[PET-OMat-S (machine-learned potential)] Ti4MnAu3 (P4/mmm): B_0 = 141 GPa
[r2SCAN+rVV10] Ba6NSe2I3 (No. 12): total DOS at the Fermi energy calculated with SOC = 0.45 per eV per atom
[r2SCAN+rVV10] Ag3NbTe4 (P-43m), at 600 K: phonon frequency at which cumulative κ_lat reaches 50% of the total = 17 cm⁻¹, phonon frequency at which cumulative κ_lat reaches 90% of the total = 46 cm⁻¹
[r2SCAN] LaMg2Cu2 (I4/mmm): Re ε_r at 633 nm wavelength = -13, Im(ε) at 633 nm = 14
[PBEsol] Mg2Ag3In (P-3m1), (10-10) surface, 12.2 Å film: E_surf = 0.99 J/m^2
[HSE06] h-boron nitride, missing boron atom paired with antisite nitrogen on the boron sublattice: net spin magnetic moment m_s at defect charge +1 = 2 μ_B, net spin magnetic moment m_s at defect charge 0 = 1 μ_B, net spin magnetic moment m_s at defect charge -2 = 1 μ_B
[r2SCAN+rVV10] Bi2In5Ca (No. 55): density of electronic states at ε_F = 0.33 per eV per atom
[r2SCAN] AlNiGd3S7 (No. 173): EFG tensor eigenvalue V_zz for Gd = -11.7 ×10²¹ V/m², asymmetry parameter of the electric field gradient at Gd = 0.36, abs(C_Q) for Gd = 358 MHz, highest NQR transition frequency for Gd = 183 MHz, EFG tensor eigenvalue V_zz for Ni = 1.25 ×10²¹ V/m², asymmetry parameter of the electric field gradient at Ni = 0.02
[r2SCAN+U+rVV10] CrMn5O12 (No. 12), temp. 600 K: phonon frequency at which cumulative κ_lat reaches 50% of the total = 153 cm⁻¹, phonon frequency at which cumulative κ_lat reaches 90% of the total = 331 cm⁻¹
[r2SCAN+rVV10] C8H9F8N4NiSb (P4/nmm): size of the spin moment per nickel atom with spin-orbit interaction included = 1.66 μ_B
[r2SCAN] YSbO4 (No. 88): oxygen 2p occupation number per atom = 5.0, occupied O 2p band centre relative to the VBM = -1.93 eV
[r2SCAN] Ga2RhMn (No. 123): net magnetization = 0.59 T, electron spin polarisation at ε_F = -29 %
[r2SCAN+rVV10 with HSE06 band edges] cubic PbS (110) on top of cubic MnO (100): valence band lineup (PbS measured from MnO) = 0.446 eV, conduction band lineup (PbS measured from MnO) = -2.12 eV
[HSE06] C6H6CdN10O2S (No. 2), (1 0 1)-oriented surface, top layer NS, then N, from the bulk band edges: VBM depth below vacuum = 6.79 eV
[r2SCAN+rVV10] Na2Rb2P2Se6 (No. 12): hole effective mass along the b axis = 0.93 m_e, m_h* (∥ a) = 1.8 m_e, out-of-plane hole effective mass (⊥ ab) = 16 m_e
[r2SCAN+rVV10] BaAg2InTe4 (I-42m): modulus of rigidity = 14.9 GPa, Young's modulus of elasticity = 39.6 GPa, Poisson's coefficient ν = 0.33, calculated density = 6.26 g/cc, modulus of hydrostatic compression = 34.6 GPa, Ranganathan–Ostoja-Starzewski anisotropy index = 0.61